First-principles data

Q: What does r²SCAN give for LiPuSe<sub>2</sub> [No. 166]?
A: The heat of formation is -1.76 eV per atom.

Q: What does BEEF-vdW give for Bi substituting for Sb in Sr4SbTe3 [Pm-3m] (1 in 4)?
A: The density of states N(E) averaged over approximately E<sub>F</sub> ± 0.4 eV is 0.557 states/eV per atom.

Q: What does strained cells' stresses (r2SCAN+U) give for Cu<sub>2</sub>ZnO<sub>4</sub> [No. 141]?
A: The AMSET input longitudinal modulus is 152 GPa.

Q: What does MS-PBEl give for a neutral Mo-site vacancy in Zr<sub>3</sub>MoRh<sub>2</sub> [No. 123] (24-atom supercell, elemental reference states) (remark: doubtful: it includes the strain energy of another functional's geometry)?
A: The defect formation energy is 1.44 eV.